Computed values

Compound & Symmetry & System & Theory & Result \\
\hline
Ta2Rh4Zn3 & C2/m & - & r²SCAN & nearest neighbours (Zn–Zn) 2.55 Å; nearest neighbours (Ta–Rh) 2.63 Å; nearest neighbours (Rh–Zn) 2.65 Å \\
AlNi₂SbZr₂ & I4̄2d & 300 K & r²SCAN & frequency below which heat is carried in 100 nm grains (50%) 93 cm-1; frequency below which heat is carried in 100 nm grains (90%) 170 cm-1 \\
terbium monobismuthide & Fm3̄m & conduction electrons & HSE & Seebeck coefficient at 600 K (doping 1e+18 per cm³) -9 μV/K; Seebeck coefficient at 600 K (doping 1e+19 per cm³) -9 μV/K; Seebeck coefficient at 600 K (doping 1e+20 per cm³) -10 μV/K; Seebeck coefficient at 600 K (doping 1e+21 per cm³) -16 μV/K \\
Mg₂Pb₂S₇Zn₃ & Cm & - & MACE-MPA-0 (machine-learned potential) & bulk modulus 42 GPa \\